DFT results

a-Ge₂Te₃ by r²SCAN with HSE06's shift (remark: a learned potential made the glass) => refractive index at 1550 nm 4.795
Ti₄Mo₃ (#12), (100) biaxial strain, ε = -3% by SevenNet-l3i5 (machine-learned potential) => average volume per atom 15.7 Å^3/atom
Sr₂BiPuO₆ (#12) by r²SCAN+U => mean Sr Bader volume 17.7 Å³, mean Bi Bader volume 17.2 Å³, mean Pu Bader volume 14.7 Å³, mean O Bader volume 15.3 Å³
GaN, defect pair of lithium replacing gallium and beryllium in an interstitial position by r2SCAN (remark: Li_Ga–Be_i can rearrange into a lower defect) => pairing energy (Li_Ga¹⁻ + Beᵢ²⁺ ⇌ (Li_Ga-Beᵢ)¹⁺, > 0 is attractive) 3.06 eV
KCu₄AsS₄ (#4), copper vacancy, Wyck. 2a, frac. coords. 0.13 0.49 0.39 by r²SCAN with HSE06 band edges => acceptor ionization energy (0/1-) 0.13 eV, (0/1-) charge transition level below the CBM 2.12 eV
YPd₂Zn (#166) by rMS-RPBEl => mean density of states in a window of roughly ±0.2 eV centred on EF 0.484 states/eV per atom, Fermi-surface average of vF 5.974 10⁵ m/s, energy per atom referenced to the Pmma structure -59.26 meV/atom
ZrTiCo (Imma) by r2SCAN => bare plasma frequency ωpl 3.20 eV, vF,rms 3.03 ×10⁵ m/s, ρλ 15.2 ×10⁻¹⁶ Ω m², minimum plasma frequency 3.12 eV, ħω_p (max) 3.34 eV, best-axis ρλ 13.6 ×10⁻¹⁶ Ω m²
Ag₂Al (#62) by r2SCAN => D(EF) 0.25 per eV per atom
ordered BaTe₀.₅Se₀.₅ (#166) by r²SCAN+rVV10 => upper limit of the phonon spectrum 159 cm⁻¹, maximum ωLO(Γ) 159 cm⁻¹, average phonon wavenumber 89 cm⁻¹, ΘD from the first moment of the phonon DOS 172 K, width of the largest phonon bandgap 0 cm⁻¹, ZPE 16.6 meV/atom
TeSe (#1) by r²SCAN+rVV10 => incompressibility 23 GPa
HgZnGeS₄ (#82) by HSE06 => calculated direct band gap 2.42 eV, calculated band gap with SOC 2.39 eV
Ba₄Sr₂Y₃Sb₃O₁₈ (#1) by r2SCAN => me* at 30° from [1−10] 0.44 mₑ, effective electron mass m*e (⊥ to that direction) 0.47 mₑ
a-In₁₄Sn₁₃.₂Al₆.₆Hf₂.₉O₆₃.₂ by r²SCAN+rVV10 (remark: a learned potential made the glass) => high-frequency dielectric constant 4.12, total static dielectric constant 14.7
IrAl₃ (#194), tantalum replacing iridium, Ta doping level: 25% by LDA => mean density of states in a window of roughly ±0.4 eV centred on EF 0.294 states/eV per atom
TaZrInGa (P4mm) by PBEsol => incompressibility 132 GPa
Ag₂CdSiTeSe₃ (#8), hydrogen in an interstitial position, at the allowed chemical potentials that minimize its formation energy by r²SCAN+rVV10 with HSE06 band edges => defect formation enthalpy with the Fermi energy at midgap 1.56 eV